Simulation summary

formula  symmetry  method  colour CIELAB (L*)  colour CIELAB (a*)  colour CIELAB (b*)  colour CIELAB (C*)
ScFe₃Rh₄  #123  r2SCAN  82  0.00  2  2
Ca₃Bi₅  #119  r2SCAN+rVV10  86  0.00  3  3
Ta₂W  #164  r2SCAN  76  1  1  2
TaRhAuZn  P4mm  r2SCAN  80  0.00  8  8
Sc₃Zr₂N₄  #12  r2SCAN  74  -6  13  14
Zr₄InC₂Te  #187  r2SCAN  74  -2  10  10
CuGe2P3  Imm2  r2SCAN  72  1  -2  2
Ti₅TaAl₄  #123  r2SCAN  80  -1  3  3